DFT results

crystal, symmetry, system, experiment, theory, remark, result
Au2SnP2, No. 63, -, -, r2SCAN, -, field gradient Vzz (Sn) 5.99 ×10²¹ V/m²; field gradient's asymmetry (Sn) 0.69; field gradient Vzz (P) -5.81 ×10²¹ V/m²; field gradient's asymmetry (P) 0.43
Rb2MnCl5, No. 107, -, -, r2SCAN+U+rVV10, -, magnetisation 0.20 T
ZrPdGa, P63/mmc, -, -, r2SCAN, -, nearest neighbours (Pd–Ga) 2.59 Å; nearest neighbours (Zr–Zr) 2.94 Å
YO(NO3), Pcca, electrons, -, HSE06 with spin–orbit coupling, "The electrons are so heavy that they may hop rather than move in bands, which the calculation assumes", highest power factor over relaxation time (300 K) 8.1 ×10¹⁰ W/(m K² s); highest power factor over relaxation time (600 K) 10 ×10¹⁰ W/(m K² s); highest power factor over relaxation time (900 K) 11 ×10¹⁰ W/(m K² s)
NiCu3, No. 166, -, -, HSE06, -, density of states within about 0.4 eV of the Fermi level 0.305 states/eV per atom; shear modulus (Hill average) 43.41 GPa; Young's modulus (Hill average) 118.6 GPa; elastic constant C11 231.4 GPa; elastic constant C12 117.8 GPa; elastic constant C13 97.53 GPa
ZrRhBi, No. 216, conduction electrons, -, HSE06 with spin–orbit coupling, -, Seebeck coefficient at 300 K (doping 1e+18 per cm³) -665 μV/K; Seebeck coefficient at 300 K (doping 1e+19 per cm³) -467 μV/K; Seebeck coefficient at 300 K (doping 1e+20 per cm³) -270 μV/K; Seebeck coefficient at 300 K (doping 1e+21 per cm³) -94 μV/K
Tl2CS3, No. 15, -, Tl2CS3 (phase not stated): formation enthalpy -87.9 kJ/mol (298 K), r2SCAN+rVV10, -, energy above hull 90 meV/atom; cohesive energy 3.74 eV/atom; density 6.04 g/cm³; formation energy with spin-orbit coupling -0.085 eV/atom
BaZn(SeO4)2, No. 148, holes, -, HSE06 with spin–orbit coupling, -, Seebeck coefficient at 600 K (doping 1e+18 per cm³) 849 μV/K; Seebeck coefficient at 600 K (doping 1e+19 per cm³) 650 μV/K; Seebeck coefficient at 600 K (doping 1e+20 per cm³) 452 μV/K; Seebeck coefficient at 600 K (doping 1e+21 per cm³) 256 μV/K
C14H16MnN2O6, No. 14, -, -, r2SCAN+rVV10, -, energy above hull 142 meV/atom; cohesive energy 4.95 eV/atom; density 1.76 g/cm³
La10Si17, No. 44, -, -, r2SCAN, -, resistivity times mean free path along worst axis 80.9 ×10⁻¹⁶ Ω m²
C10H24N2O2, No. 4, -, -, r2SCAN+rVV10, -, nearest neighbours (H–O) 1.00 Å; nearest neighbours (H–N) 1.02 Å; nearest neighbours (C–H) 1.09 Å
Sr8RhAu2, No. 12, -, -, r2SCAN, -, shear modulus 9.8 GPa; Young's modulus 25.6 GPa; Poisson ratio 0.31; density 4.38 g/cm³; hydrostatic bulk modulus 22.4 GPa; universal anisotropy index 0.85